Calculated properties

crystal	space group	case	method	remark	highest optical phonon frequency at Γ [1/cm]
SbSe	P-3m1	-	r2SCAN+D3(BJ)	without LO-TO splitting	204
AgAl₇La₂	P4mm	-	HISS	without LO-TO splitting	403
HfO₄Pb₂	P4₂/mbc	-	r2SCAN	without LO-TO splitting	651
LaPtAl3	I4mm	-	HSE06	without LO-TO splitting	329
GaSe₂Y₃	Immm	-	PBEsol	without LO-TO splitting	210
F₆HfSr	R-3m	-	r2SCAN+D3(BJ)-ATM	without LO-TO splitting	625
Ag₂MnPbTe₄	I-42m	-	SevenNet-l3i5 (machine-learned potential)	without LO-TO splitting	207
Ba2Y2O5	P4/mmm	-	r2SCAN	has imaginary modes; without LO-TO splitting	696
CsH₂I₄K	I422	-	SevenNet-0+D3(BJ) (machine-learned potential)	without LO-TO splitting	658
Ca2PtAu	Amm2	+2.4% uniaxial strain along [100]	r2SCAN	without LO-TO splitting	210
MgMo₃S₄	P-1	-	r2SCAN	without LO-TO splitting	431
O₆ScY₃	R-3	uniaxially strained by +2% along [11-20]	PBEsol	without LO-TO splitting	618